DFT results

Compound, Symmetry, Theory, Splitting of the top two valence bands [eV]
Rb₂GeF₄, Cmcm, DFT-r2SCAN, 1.27
anatase TiO2, I41/amd, DFT-r2SCAN, 0.00
CsSmTiS₄, P2₁/m, r2SCAN+rVV10, 0.08
AgSbSe₂F₆, C2/c, DFT-r2SCAN, 0.01
C₆H₂O₂Cl₄·3H₂O, P-1, r2SCAN+rVV10, 0.39
CdGaSbSe, R3m, r2SCAN+rVV10, 0.00
C₆H₅F₃N₂OS, Pnma, r2SCAN+rVV10, 0.00
FrLi₂Bi, Pmmn, r2SCAN+rVV10, 0.21
PtSe2Br6, P-1, r2SCAN+rVV10, 0.14
CsGaHP₃O₁₀, C2, DFT-r2SCAN, 0.11
KTbTe₄, P4/nbm, r2SCAN+rVV10, 0.74
KC3O4N3, C2/m, DFT-r2SCAN, 1.11
C₇H₆Br₂N₄Zn, P2₁/c, r2SCAN+rVV10, 0.00
Tl₂CuNbS₄, Fddd, r2SCAN+rVV10, 0.00
Ba₄RuRe₂O₁₂, R-3m, DFT-r2SCAN, 0.00
Rb₅NbS₄Cl₂, Amm2, r2SCAN+rVV10, 0.07
FrK₄Cl₅, Immm, r2SCAN+rVV10, 0.19
CaB₂S₄, R-3, DFT-r2SCAN, 0.00
Er₂Sn₂O₇ pyrochlore, -, DFT-r2SCAN, 0.00
KBaScCl₆, P-31c, r2SCAN+rVV10, 0.00
Bi₂MgO₅, P2₁/c, DFT-r2SCAN, 0.00
CaWN₃, C2/m, DFT-r2SCAN, 0.45
K₅AuP₂, P6₃/mmc, r2SCAN+rVV10, 0.00
RaTiO₃, Pm-3m, DFT-r2SCAN, 0.00